Calculated properties

compound  space group  system  functional  result
monoclinic SnPbSSe  Cm  -  r2SCAN0  calculated minimum direct band gap 2.220 eV
corundum-type Ta2Mg4O9  -  mobile electrons  HSE06 + spin-orbit coupling  Seebeck coefficient at 900 K and a carrier concentration of 1e+18 cm⁻³ -694 μV/K; Seebeck coefficient at 900 K and a carrier concentration of 1e+19 cm⁻³ -496 μV/K; Seebeck coefficient at 900 K and a carrier concentration of 1e+20 cm⁻³ -301 μV/K